{"formula": "Ca2MgCo2", "sg": "Immm", "case": "on the lattice of Ca2MgRh2", "xc": "PBEsol", "aggregate compressional wave velocity V_P [km s⁻¹]": 4.546, "transverse wave speed c_T in a polycrystalline solid [km s⁻¹]": 2.667, "Debye temperature (elastic) [K]": 320.1}
{"formula": "hexagonal AuIn₂", "sg": "P6₃/mmc", "xc": "PBEsol", "density of states within about 0.4 eV of the Fermi energy [states/eV per atom]": 0.346}
{"formula": "tetragonal Ta₈Ag", "sg": "I4/mmm", "xc": "r2SCAN", "crystallographic density D_x [g cm⁻³]": 16.00, "atomization energy per atom [eV atom⁻¹]": 7.31, "electronic density of states at the Fermi level N(E_F) [per eV per atom]": 0.777}
{"formula": "tetragonal HfAu₄Zn₃", "sg": "P4/mmm", "xc": "r2SCAN", "average Hf Bader charge [e]": 1.89, "average Au Bader charge [e]": -0.87, "average Zn Bader charge [e]": 0.53}
{"formula": "monoclinic Ag₂CuMnO₄", "sg": "P2/m", "xc": "r2SCAN+U", "largest site-resolved magnetic moment [μB]": 2.68, "saturation magnetization [T]": 0.00, "energy by which FM order is favored over the best competing order [meV per magnetic atom]": -43}
{"formula": "orthorhombic Cu₂IrO₅", "sg": "Pnna", "xc": "r2SCAN", "crystallographic density D_x [g cm⁻³]": 8.12, "atomization energy per atom [eV atom⁻¹]": 4.34, "electronic density of states at the Fermi level N(E_F) [per eV per atom]": 0.498}
{"formula": "Y4RhAl3", "sg": "Pmm2", "xc": "r2SCAN", "d_NN(Rh–Al) [Å]": 2.63, "minimum Al–Al interatomic distance [Å]": 2.68, "d_NN(Y–Rh) [Å]": 2.93, "d_NN(Y–Al) [Å]": 3.02}
{"formula": "tetragonal ScNi₂Cu", "sg": "P4/mmm", "xc": "r2SCAN", "Fermi-level DOS projected onto Sc 3d orbitals (per eV per Sc atom)": 0.11, "Fermi-level DOS projected onto Ni 3d orbitals (per eV per Ni atom)": 0.16, "Fermi-level DOS projected onto Cu 3d orbitals (per eV per Cu atom)": 0.10}
{"formula": "pyrophyllite dehydroxylate (Al₂Si₄O₁₁)", "case": "Al self-interstitial", "xc": "HSE06", "(1-/0) level relative to the valence band maximum [eV]": 5.44, "(1-/0) level's depth below the conduction band minimum [eV]": 0.67}
{"formula": "monoclinic calcium carbide-III", "xc": "PET-MAD-S 1.6+D3(BJ) (machine-learned potential)", "lowest zone-centre optic mode frequency (negative when imaginary) [1/cm]": 113.2}
{"formula": "orthorhombic LuScS₂BrCl", "sg": "Pmm2", "xc": "SevenNet-l3i5+D3(BJ) (machine-learned potential)", "formation energy per atom [eV atom⁻¹]": -2.2}
{"formula": "hexagonal Zr₄AlC₂Se", "sg": "P-6m2", "xc": "r2SCAN", "selenium electric field gradient (V_zz) [×10²¹ V/m²]": 8.52, "asymmetry parameter of the electric field gradient at Se": 0.00}